CsBaSb (P4/nmm, tetragonal); PBEsol; conventional cell volume (6 atoms) 302.0 Å³
ScTaNb2Re2 (Imm2, orthorhombic); PET-OMAD-S (machine-learned potential); conventional cell volume (12 atoms) 211.0 Å³
Mg2Cd3Se4Te (Imm2, orthorhombic); HSE06; conventional cell volume 583.6 Å³; number of atoms in the cell 20
TiCuGaAl (Pmmm, orthorhombic); PBEsol; conventional cell volume 56.56 Å³; number of formula units Z 1
YRh2GaGe (P4/nmm, tetragonal); SevenNet-0 (machine-learned potential); conventional cell volume (Z = 2) 179.4 Å³
Ba2ZrTiO6 (P4/mmm); MACE-MPA-0 (machine-learned potential); conventional cell volume 143.1 Å³; number of atoms in the cell 10
tetragonal perovskite PbTiO3; PET-OMAD-S (machine-learned potential) (remark: doubtful: it relaxed to a cell whose proportions differ from the given one's by over 8%); conventional cell volume (Z = 1) 63.03 Å³
Li2MnBr4 (Cmmm); SevenNet-l3i5 (machine-learned potential); conventional cell volume (Z = 2) 342.7 Å³; volume per atom 24.48 Å³
Y3PtNi2 (P4/mmm, tetragonal); BEEF-vdW; conventional cell volume 122.0 Å³; number of atoms in the cell 6
C14H24Ge2 (C2/m, monoclinic); HSE06+D3; conventional cell volume 800.8 Å³; number of formula units Z 2; volume per atom 10.01 Å³
Y8AuIn3 (P63mc); r2SCAN; conventional cell volume (24 atoms) 675.1 Å³
Ga (Cmcm, orthorhombic); r2SCAN; conventional cell volume 160.2 Å³; number of atoms in the cell 8